Task: estimate the DFT-r2SCAN result for YAuO<sub>2</sub> (R-3m).
Answer: volume of the unit cell (hexagonal axes, Z = 3) 197.9 Å³ and volume per atom 16.49 Å³

Q: What does HSE12s give for SrLaPd<sub>2</sub>Sb<sub>2</sub> (P-3m1)?
A: The volume of the unit cell (Z = 1) is 158.2 Å³.

Q: What does optB88-vdW give for Ti<sub>2</sub>InC MAX phase?
A: The volume of the unit cell is 120.7 Å³, the number of atoms in the cell is 8 and the volume per atom is 15.09 Å³.

Task: estimate the DFT-PBE result for Ag12Te5S2 (P-3m1).
Answer: volume of the unit cell 443.7 Å³ and number of formula units Z 1

Task: estimate the vdW-DF2 result for CHN<sub>5</sub>O<sub>3</sub> (Cc).
Answer: volume of the unit cell 456.6 Å³, number of atoms in the cell 40 and volume per atom 11.42 Å³

Q: What does DFT-PBEsol give for LiFeN (Pmn2<sub>1</sub>)?
A: The volume of the unit cell is 55.89 Å³, the number of atoms in the cell is 6 and the volume per atom is 9.316 Å³.

Q: What does DFT-PBE give for AlB2-type scandium diboride (P6/mmm)?
A: The volume of the unit cell is 30.02 Å³ and the number of formula units Z is 1.

Task: estimate the DFT-PBEsol result for TaRu<sub>3</sub>Co<sub>2</sub>Al<sub>4</sub> (Amm2).
Answer: volume of the unit cell 261.1 Å³ and number of atoms in the cell 20

Task: estimate the DFT-r2SCAN result for manganese(II) sulfide (Fm-3m) (remark: not the ground state).
Answer: volume of the unit cell (Z = 4) 142.6 Å³

Task: estimate the PET-OMat-S (machine-learned potential) result for La<sub>2</sub>Ir<sub>3</sub>CuIn<sub>4</sub> (P-4m2).
Answer: volume of the unit cell 223.0 Å³ and number of formula units Z 1

Q: What does DFT-r2SCAN give for Co5Al (P-62m)?
A: The volume of the unit cell (Z = 1) is 66.54 Å³.

Q: What does DFT-PBEsol give for BaFe<sub>2</sub>H<sub>6</sub> (P6/mmm)?
A: The volume of the unit cell is 88.15 Å³ and the number of formula units Z is 1.

Task: estimate the DFT-r2SCAN result for LaMnSiB<sub>3</sub> (I4/mmm).
Answer: volume of the unit cell 327.6 Å³ and number of formula units Z 4

Q: What does r2SCAN+rVV10 give for Ta4MoS10 (Cmcm)?
A: The volume of the unit cell is 1150 Å³, the number of formula units Z is 4 and the volume per atom is 19.17 Å³.

Task: estimate the B3LYP result for K2PdSe10 (Pbam) (remark: it relaxed far from the starting structure).
Answer: volume of the unit cell (Z = 4) 1864 Å³

Q: What does rSCAN give for Al<sub>5</sub>PAs<sub>2</sub>Sb<sub>2</sub> (I-4m2)?
A: The volume of the unit cell is 496.6 Å³, the number of formula units Z is 2 and the volume per atom is 24.83 Å³.

Q: What does DFT-PBEsol give for V<sub>3</sub>Hf<sub>2</sub>Ta<sub>3</sub>C<sub>8</sub> (Pm)?
A: The volume of the unit cell (16 atoms) is 169.5 Å³ and the volume per atom is 10.59 Å³.

Task: estimate the DFT-PBEsol result for KBi2 (Fd-3m).
Answer: volume of the unit cell 866.4 Å³, number of atoms in the cell 24 and volume per atom 36.10 Å³

Q: What does DFT (LDA) give for NbBTe (R-3m)?
A: The volume of the unit cell (hexagonal axes) is 294.2 Å³ and the number of atoms in the cell is 18.

Q: What does DFT-PBEsol give for CaZn<sub>3</sub>O<sub>4</sub> (R3m)?
A: The volume of the unit cell (hexagonal axes) is 313.4 Å³ and the number of atoms in the cell is 24.

Task: estimate the rev-vdW-DF2 result for cubic ruthenium(VIII) oxide.
Answer: volume of the unit cell (Z = 8) 611.3 Å³

Task: estimate the DFT-PBEsol result for ZrNbSi<sub>2</sub> (Pmmm).
Answer: volume of the unit cell (Z = 1) 65.78 Å³ and volume per atom 16.44 Å³

Q: What does r2SCAN+rVV10+SOC give for Mo4S2TeSe5 (Pm)?
A: The volume of the unit cell is 247.7 Å³ and the number of atoms in the cell is 12.

Task: estimate the PET-MAD-S 1.6 (machine-learned potential) result for PbHgSe<sub>2</sub> (R-3m).
Answer: volume of the unit cell (hexagonal axes, Z = 3) 318.5 Å³ and volume per atom 26.55 Å³

Task: estimate the DFT-r2SCAN result for BaSrFe<sub>4</sub>Se<sub>8</sub> (P4/m) (remark: not the ground state).
Answer: volume of the unit cell 350.5 Å³ and number of atoms in the cell 14

Task: estimate the DFT-PBEsol result for Ir<sub>3</sub>Zn<sub>7</sub> (C2/m).
Answer: volume of the unit cell 269.4 Å³ and number of atoms in the cell 20

Task: estimate the SevenNet-0 (machine-learned potential) result for CaZn<sub>2</sub>CdO<sub>4</sub> (Pm).
Answer: volume of the unit cell 115.5 Å³ and number of atoms in the cell 8

Task: estimate the CHGNet 0.3.0 (machine-learned potential) result for SrRhF<sub>6</sub> (R-3m).
Answer: volume of the unit cell (hexagonal axes, Z = 3) 329.7 Å³ and volume per atom 13.74 Å³

Task: estimate the DFT-r2SCAN result for Mn2Fe (I4/mmm).
Answer: volume of the unit cell (Z = 2) 78.00 Å³ and volume per atom 13.00 Å³

Q: What does DFT-PBE give for monoclinic InGaO3 (C2/m)?
A: The volume of the unit cell (20 atoms) is 241.4 Å³ and the volume per atom is 12.07 Å³.

Task: estimate the DFT-r2SCAN result for Cu<sub>8</sub>Hg<sub>3</sub>Ge<sub>4</sub>OsTe<sub>8</sub>S<sub>8</sub> (Imm2).
Answer: volume of the unit cell 1518 Å³ and number of formula units Z 2

Q: What does mBEEF give for Cs2NaFeBr6 (Fm-3m) (remark: not the ground state)?
A: The volume of the unit cell (40 atoms) is 1358 Å³.